When Ac2 Ca3 N6 Pu1 in C2/m, no. 12 is calculated with r²SCAN, the unit cell volume is 414.2 Å³ and the number of atoms in the cell is 24.
When Na6AsPS4Se4 in P1 is calculated with GGA-PBEsol, the volume of the conventional unit cell is 361.5 Å³, the number of formula units Z is 1 and the volume per atom is 22.59 Å³.
When Bi1 Nb1 O4 in P2/c, no. 13 is calculated with r²SCAN, the unit cell volume is 158.8 Å³ and the number of atoms in the cell is 12.
When Pt8 Ta1 V1 in Cmmm, no. 65 is calculated with r²SCAN, the volume of the conventional unit cell is 304.7 Å³ and the number of formula units Z is 2.